C6H4Cu2N2S2 in Ama2
functional: r2SCAN and r2SCAN+rVV10
remark: signs depend on the cell's orientation
ionic Pockels coefficient r13: 0.60 pm/V
ionic Pockels coefficient r51: -0.47 pm/V
ionic Pockels coefficient r33: -1.24 pm/V
ionic Pockels coefficient r23: -0.10 pm/V
ionic Pockels coefficient r42: -0.14 pm/V

Y(HCO2)3 (yttrium(III) formate) in R3m, #160
functional: r2SCAN
remark: signs depend on the cell's orientation
ionic Pockels coefficient r22: -1.48 pm/V
ionic Pockels coefficient r51: -1.47 pm/V
ionic Pockels coefficient r33: 0.87 pm/V
ionic Pockels coefficient r13: -0.79 pm/V